First-principles data

compound  symmetry  case  functional  remark  result
SrAgScS<sub>3</sub>  P2<sub>1</sub>/m, #11  free carriers (electrons)  r2SCAN with spin–orbit coupling  The undoped crystal's own electrons and holes change the coefficient by 10 μV/K or more up to 10¹⁸ per cm³ at 900 K, and the second set's often at heavier doping and lower temperature too. Those values hang on the gap, and on giving electrons and holes the same relaxation time. r2SCAN usually makes a gap too narrow. HSE06 gives these bands a gap of 1.61 eV  absolute Seebeck coefficient S(T = 300 K) at doping level N = 1e+18 cm⁻³ -451 μV/K; absolute Seebeck coefficient S(T = 300 K) at doping level N = 1e+19 cm⁻³ -258 μV/K; absolute Seebeck coefficient S(T = 300 K) at doping level N = 1e+20 cm⁻³ -97 μV/K; absolute Seebeck coefficient S(T = 300 K) at doping level N = 1e+21 cm⁻³ -20 μV/K
La2OTe2  Ibam  electrons  HSE06 with spin–orbit coupling  -  absolute Seebeck coefficient S(T = 300 K) at doping level N = 1e+18 cm⁻³ -366 μV/K; absolute Seebeck coefficient S(T = 300 K) at doping level N = 1e+19 cm⁻³ -180 μV/K; absolute Seebeck coefficient S(T = 300 K) at doping level N = 1e+20 cm⁻³ -54 μV/K
C4H6AgN3O3S  P-1, no. 2  conduction-band electrons  r2SCAN with spin–orbit coupling  -  absolute Seebeck coefficient S(T = 300 K) at doping level N = 1e+18 cm⁻³ -602 μV/K; absolute Seebeck coefficient S(T = 300 K) at doping level N = 1e+19 cm⁻³ -404 μV/K; absolute Seebeck coefficient S(T = 300 K) at doping level N = 1e+20 cm⁻³ -212 μV/K; absolute Seebeck coefficient S(T = 300 K) at doping level N = 1e+21 cm⁻³ -51 μV/K
SmCuP<sub>2</sub>  I4/mmm, #139  p-type transport  r2SCAN with spin–orbit coupling  The undoped crystal's own electrons and holes change the coefficient by 10 μV/K or more up to 10²¹ per cm³ at 300 K, up to 10²¹ at 600 K and up to 10²¹ at 900 K, and the second set's often at heavier doping and lower temperature too. Those values, of which some even have their sign reversed, hang on the overlap, and on giving electrons and holes the same relaxation time. r2SCAN can close a real gap. In the DFT code and without spin-orbit coupling, HSE06 gives these bands no gap  absolute Seebeck coefficient S(T = 300 K) at doping level N = 1e+18 cm⁻³ -1 μV/K; absolute Seebeck coefficient S(T = 300 K) at doping level N = 1e+19 cm⁻³ -1 μV/K; absolute Seebeck coefficient S(T = 300 K) at doping level N = 1e+20 cm⁻³ -1 μV/K; absolute Seebeck coefficient S(T = 300 K) at doping level N = 1e+21 cm⁻³ -11 μV/K